DFT results

Crystal & Symmetry & System & Theory & Result \\
\hline
ordered SiSe$_{0.5}$S$_{1.5}$ & Cm, no. 8 & - & r2SCAN+rVV10 & 50 K vibrational entropy 12.6 J/(mol K); 100 K vibrational entropy 30.3 J/(mol K); 200 K vibrational entropy 59.7 J/(mol K); 298 K vibrational entropy 82.8 J/(mol K); 600 K vibrational entropy 129.6 J/(mol K); 1000 K vibrational entropy 166.5 J/(mol K) \\
Ag$_3$LiO$_2$ & Ibam, no. 72 & element: Ag & r2SCAN, harmonic & upper bound over lower bound of the lowest forbidden phonon frequency range (DFT-r2SCAN, 1 if there is none) 1.28; r2SCAN-calculated energy of zero-point motion 44.8 meV atom⁻¹; DFT (r2SCAN) vibrational entropy at T = 298 K 183.0 J/(mol K); mean vibration frequency of silver atoms with the r²SCAN meta-GGA 110 1/cm; ⟨F⟩_Ag (r²SCAN) 127 N/m; one-dimensional root-mean-square displacement of silver at 0 K from r2SCAN 0.0445 angstrom \\
CaLa$_5$Se$_8$ & I$\bar{4}$, no. 82 & - & r2SCAN+rVV10 & energy above the convex hull 7 meV atom⁻¹; E$_{coh}$ 5.55 eV atom⁻¹; density of states at the Fermi energy 0.56 per eV per atom; γ$_{band}$ 18.6 mJ/(mol K²); density 6.15 g/cm^3 \\
Nb3Cu3C & Fd-3m & - & r2SCAN & energy above the convex hull 41 meV atom⁻¹; E$_{coh}$ 5.73 eV atom⁻¹; density of states at the Fermi energy 0.50 per eV per atom; γ$_{band}$ 8.26 mJ/(mol K²); density 8.36 g/cm^3 \\